Au4Cu2Ga (I4/mmm) by r2SCAN meta-GGA → conventional cell volume 230.7 Å³, number of formula units Z 2, volume per atom 16.48 Å³
NbMn4Zn (F-43m) by r2SCAN meta-GGA → conventional cell volume 324.5 Å³, number of atoms in the cell 24
Y2Sc3InN6 (C2/m) by DFT (PBEsol) → conventional cell volume 299.0 Å³, number of formula units Z 2
LaPt2Si2 (P4/nmm) by PET-OMat-S (machine-learned potential) → conventional cell volume (10 atoms) 184.6 Å³
Y2MnFePb2 (P-4m2) by RPBE → conventional cell volume 147.7 Å³, number of formula units Z 1, volume per atom 24.61 Å³
CsCl-type LaIn by r2SCAN meta-GGA → conventional cell volume (2 atoms) 61.94 Å³
FeCo3 (Pmm2) by MACE-MPA-0 (machine-learned potential) → conventional cell volume 44.81 Å³, number of formula units Z 1, volume per atom 11.20 Å³
ordered CdS0.5Se0.5 (P3m1) by CHGNet 0.3.0 (machine-learned potential) → conventional cell volume (8 atoms) 224.3 Å³, volume per atom 28.04 Å³
Hf4O4TeS3 (Amm2) by rev-vdW-DF2 → conventional cell volume 380.1 Å³, number of atoms in the cell 24
BAl2N3 (Imm2) by r2SCAN meta-GGA → conventional cell volume 106.0 Å³, number of atoms in the cell 12, volume per atom 8.832 Å³
wurtzite HgTe by PET-OMat-S+D3(BJ) (machine-learned potential) → conventional cell volume 140.7 Å³, number of formula units Z 2
SrEuSi4 (I-4m2) by DFT (PBEsol) → conventional cell volume 249.9 Å³, number of formula units Z 2, volume per atom 20.82 Å³
SiSSe (Ima2) by rVV10 (remark: doubtful: it relaxed to a cell whose proportions differ from the given one's by over 8%) → conventional cell volume 318.1 Å³, number of formula units Z 4, volume per atom 26.51 Å³
Ta5MoC6 (C2/m) by optB88-vdW → conventional cell volume 267.6 Å³, number of formula units Z 2, volume per atom 11.15 Å³
TiZn2Ge (C2/m) by BEEF-vdW → conventional cell volume 122.7 Å³, number of atoms in the cell 8
PuSi2 (P6/mmm) by r2SCAN meta-GGA (remark: not the ground state; doubtful: the cell isn't fully relaxed) → conventional cell volume (3 atoms) 55.64 Å³
ordered Ba0.5Sr0.5ZrO3 (I-42m) by rigid-ion Morse (force field) → conventional cell volume (20 atoms) 290.3 Å³
GdLuScH3O3 (Imm2) by r2SCAN meta-GGA → conventional cell volume (Z = 2) 203.4 Å³, volume per atom 11.30 Å³
TaHf4C2N3 (R-3m) by PET-OMAD-S (machine-learned potential) → conventional cell volume (hexagonal axes, Z = 3) 343.4 Å³, volume per atom 11.45 Å³
Pb2OSe (I-42d) by HSE06 hybrid DFT → conventional cell volume (16 atoms) 469.3 Å³
Nb4Al2CN (P-3m1) by r2SCAN meta-GGA → conventional cell volume (8 atoms) 114.0 Å³
Hg3Zn3TeSe5 (P31m) by PET-MAD-S 1.6 (machine-learned potential) → conventional cell volume (Z = 1) 324.4 Å³
Sn3Si4Ge (R3) by SevenNet-0 (machine-learned potential) → conventional cell volume (hexagonal axes) 577.3 Å³, number of formula units Z 3
BiPO4 (Cmcm) by DFT (PBEsol) → conventional cell volume (Z = 4) 343.6 Å³
Sn3Ge2CPb2 (R3m) by DFT-LDA → conventional cell volume (hexagonal axes) 640.9 Å³, number of atoms in the cell 24
SiGe (P63/mmc) by GFN1-xTB (tight binding) → conventional cell volume 74.35 Å³, number of formula units Z 2
MgBr2 (P42/mnm) by HSE06 hybrid DFT → conventional cell volume (Z = 2) 162.5 Å³
CuCo2O4 (Fd-3m) by PET-OMat-S (machine-learned potential) → conventional cell volume (Z = 8) 534.3 Å³, volume per atom 9.541 Å³
SnHfSi2O8 (C2/m) by r2SCAN meta-GGA → conventional cell volume (Z = 2) 239.5 Å³, volume per atom 9.980 Å³
LaIrFeB2 (I-4m2) by HISS → conventional cell volume (Z = 2) 147.6 Å³, volume per atom 14.76 Å³
Rh3InGaS2 (R-3m) by r2SCAN meta-GGA → conventional cell volume (hexagonal axes) 355.5 Å³, number of atoms in the cell 21
InP (P-6m2) by RPBE → conventional cell volume (2 atoms) 45.30 Å³, volume per atom 22.65 Å³